Calculated properties

compound  space group  case  theory  Sommerfeld constant [mJ/(mol K²)]
Nb<sub>2</sub>Sn<sub>3</sub>SSe<sub>9</sub>  P3m1  -  PBEsol+DMFT  17.79
CsCl-type RhIn  Pm-3m  -1.6% biaxial strain in the (110) plane  PBEsol+DMFT  3.712
MoPt<sub>2</sub>  I4/mmm  on the lattice of TaPt2  PBEsol+DMFT  5.652
Co<sub>2</sub>Ga<sub>2</sub>Sn  P-3m1  -  PBEsol+DMFT  11.145